Calculated properties

Calculations on Tl₃Ce₅ (101) (space group I4/mcm, no. 140) (top layer Ce, then Tl) with r²SCAN yield a direction-averaged surface stress (tensile positive) of 0.4 N/m. Calculations on PbYb₂ (112̄0) (space group P6₃/mmc, no. 194) (top layer PbYb2, then PbYb2) with r²SCAN yield a direction-averaged surface stress (tensile positive) of 1.0 N/m. Calculations on CoMg₄La (100) (space group Pmma, no. 51) (top layer a half-occupied layer of LaMgCo, then Mg) with r²SCAN yield a direction-averaged surface stress (tensile positive) of 1.0 N/m. With r²SCAN, we obtain for the (0001) surface of Co3Ga4 (space group R-3m) (ending in Ga over Co) a direction-averaged surface stress (tensile positive) of 1.3 N/m.